r²SCAN predicts that PtMoTiZr (space group F-43m, #216) has a bulk modulus of 188 GPa.

r2SCAN with HSE06 band edges predicts that interstitial S in Ga4SnS7 (space group Pc) (remark: further charges may be stable) has an emission width at 300 K (electron capture at charge +2) of 0.47 eV.

DFT-LDA gives dhcp Al a density of states within about 0.2 eV of the Fermi level of 0.397 states/eV per atom and a mean Fermi velocity of 13.04 10⁵ m/s.

GGA-PBEsol gives InAl6P2As5 (space group Imm2) (on the lattice of GaAl6P2As5) a hole mass (harmonic mean over directions) of 0.287 m_e.

GGA-PBEsol gives Al4CrHf (space group Pmma, #51) a density of states within about 0.4 eV of the Fermi level of 0.569 states/eV per atom, a spin polarisation near the Fermi level of -7.87 % and a largest spin moment on one atom of 0.986 μB.

r2SCAN+U gives RuCu2Ac3O9 (space group C2/m, #12) a mean Bader charge (Cu) of 1.21 e, a mean Bader charge (Ac) of 2.29 e, a mean Bader charge (Ru) of 2.06 e and a mean Bader charge (O) of -1.26 e.

GGA-PBEsol gives LiC2Se2 (space group C2/m) (remark: without LO-TO splitting) a highest zone-center phonon frequency of 1430 cm⁻¹.

r²SCAN predicts that Zr3ZnC (space group Cmcm) has a phonon energy below which half of the resistivity at 77 K lies of 14 meV.

r2SCAN+U gives Cr4Bi3YO12 (space group Pm, #6) an elastic constant (C44) of 104 GPa, an elastic constant (C55) of 103 GPa, an elastic constant (C66) of 87.1 GPa, an elastic constant (C15) of 3.7 GPa, an elastic constant (C25) of -0.9 GPa and an elastic constant (C35) of -0.6 GPa.

HSE predicts that Pt4Cu (space group I4/m, #87) ((001) biaxial strain, ε = +1.6%) (remark: without LO-TO splitting) has a highest zone-center phonon frequency of 183 cm⁻¹.

r²SCAN predicts that Pt3Co3Hf2 (space group Pmmm, #47) has a field gradient's asymmetry (Hf) of 0.93.

r²SCAN predicts that Pd3Au12Zn (space group P4/mmm) has a colour CIELAB (L*) of 80, a colour CIELAB (a*) of 4, a colour CIELAB (b*) of 3 and a colour CIELAB (C*) of 5.

r²SCAN gives ScAg2AsSe4 (space group Imma, #74) a volume of 21.7 Å³ per atom.

r²SCAN predicts that GaZnIr2Sc4 (space group R-3m, #166) has a permittivity at 633 nm (ε1) of -0.65 and a permittivity at 633 nm (ε2) of 8.6.

r²SCAN predicts that Fe2Pt5Ni (space group I4/mmm, #139) ((001) biaxial strain, ε = -3.6%) has a lowest optical phonon at the zone centre (negative if imaginary) of 57.62 cm⁻¹.

r²SCAN gives SnV8 (space group I4/mmm, #139) a states at Fermi level with spin-orbit coupling of 1.00 per eV per atom.